DFT results

r2SCAN+SOC gives a neutral mercury vacancy defect (Vac$_{Hg}$) (next to 4 Se) in Cd$_{2}$Hg$_{2}$SSe$_{3}$ (space group Pm, monoclinic) (32-atom cell, μ$_{i}$ = μ$_{i}$(pure element)) (remark: doubtful: it includes the strain energy of another functional's geometry) a ΔE$_{f}$ of 2.46 eV.

r2SCAN+D4 gives a neutral Cd vacancy in CdZn2S2Te (space group P3m1) (24-atom cell, from the pure elements) (remark: doubtful) a ΔE$_{f}$ of 3.25 eV.

r2SCAN+rVV10 gives a neutral bismuth vacancy defect (Vac$_{Bi}$) in YbBi$_{2}$ (space group Cmcm, orthorhombic) (4c site (0, 0.74, 0.25), under Bi-rich conditions) a ΔE$_{f}$ of 0.82 eV.

SCAN predicts that the neutral nitrogen interstitial (N$_{i}$) in ScHf$_{3}$Al$_{8}$ (space group P3m1, trigonal) (36-atom cell, μ$_{i}$ = μ$_{i}$(pure element)) (remark: doubtful: it includes the strain energy of another functional's geometry) has a ΔE$_{f}$ of -1.24 eV.

r2SCAN predicts that neutral aluminum on the scandium site (Al$_{Sc}$) (site 2 of 2) in YSc$_{3}$Al$_{2}$N$_{6}$ (space group C2/m, monoclinic) (36-atom cell, μ$_{i}$ = μ$_{i}$(pure element)) has a ΔE$_{f}$ of 2.16 eV.

r2SCAN+rVV10 gives a neutral copper vacancy defect (Vac$_{Cu}$) in CuGa$_{3}$Se$_{5}$ (space group P1, triclinic) (in the copper-rich limit) a ΔE$_{f}$ of 0.78 eV.

r2SCAN gives a neutral Ca vacancy in CaCuZnAl (space group R3m) (32-atom cell, from the pure elements) a ΔE$_{f}$ of 2.48 eV.

PET-OMAD-S (machine-learned potential) gives a neutral iridium vacancy defect (Va$_{Ir}$) in V$_{2}$Ru$_{5}$Ir (space group Amm2, orthorhombic) (32-atom cell, μ$_{i}$ = μ$_{i}$(pure element)) a ΔE$_{f}$ of 3.23 eV.

r2SCAN+rVV10 gives a neutral B interstitial in Mg2Ni3B (space group R-3m) (24-atom cell, from the pure elements) a ΔE$_{f}$ of 0.64 eV.

PBEsol gives a neutral iron vacancy defect (Vac$_{Fe}$) (site 2 of 4) in Mo$_{3}$RuFe$_{8}$ (space group P3m1, trigonal) (36-atom cell, μ$_{i}$ = μ$_{i}$(pure element)) a ΔE$_{f}$ of 2.13 eV.

r2SCAN predicts that the neutral boron interstitial (B$_{i}$) in Ti$_{5}$Mo$_{3}$ (space group Pmm2, orthorhombic) (Mo-rich limit, 32-atom supercell) has a ΔE$_{f}$ of -0.20 eV.

SOGGA gives the neutral carbon interstitial (C$_{i}$) in ZrCoZnIn (space group F$\bar{4}$3m, cubic) (32-atom cell, μ$_{i}$ = μ$_{i}$(pure element)) (remark: doubtful: it includes the strain energy of another functional's geometry) a ΔE$_{f}$ of 1.70 eV.

r2SCAN gives a neutral aluminum vacancy defect (Vac$_{Al}$) (8-fold site) in RuNi$_{4}$Al$_{5}$ (space group P4/m, tetragonal) (30-atom cell, μ$_{i}$ = μ$_{i}$(pure element)) a ΔE$_{f}$ of 2.78 eV.

HSE06 gives a neutral Hg-on-Ba antisite in BaSrHgSn (space group F-43m) (32-atom cell, from the pure elements) (remark: doubtful: it includes the strain energy of another functional's geometry) a ΔE$_{f}$ of 1.76 eV.

r2SCAN+D3(BJ) predicts that neutral sulfur on the platinum site (S$_{Pt}$) (site 1 of 5) in Pt$_{5}$SSe$_{8}$Te (space group P3m1, trigonal) (45-atom cell, μ$_{i}$ = μ$_{i}$(pure element)) has a ΔE$_{f}$ of 2.24 eV.

r2SCAN gives a neutral oxygen vacancy defect (Vac$_{O}$) in indium orthophosphate (InPO$_{4}$) (space group Pnma, orthorhombic) (8d (0.13, 0.06, 0.35), O-rich chemical potentials) a ΔE$_{f}$ of 4.16 eV.